- baddeleyite-type HfO2, Ti_Hf-N_i pair: HSE06 (remark: Ti_Hf–N_i(-3) can rearrange into a lower defect; Ti_Hf–N_i can rearrange into a lower defect) net spin moment at charge -3 0 Bohr magnetons
- tetragonal SrTiO3 (I4/mcm), Va_Ti: HSE06 (remark: sensitive to the host's soft mode; the perfect host can distort, which the reference lacks; v_Ti can rearrange into a lower defect) net spin moment at charge -4 0 Bohr magnetons
- α-Al2O3 (R-3c), La on Al's site next to Si on Al's site: HSE06 (remark: some electrons of La_Al–Si_Al(-3) may be the host's own) net spin moment at charge -3 0 Bohr magnetons
- zinc-blende SiGe (F-43m), Va_Ge-F_i pair, ordered alloy structure: HSE06 (remark: v_Ge–F_i can rearrange into a lower defect) net spin moment at charge -1 2 Bohr magnetons, net spin moment at charge -2 1 Bohr magnetons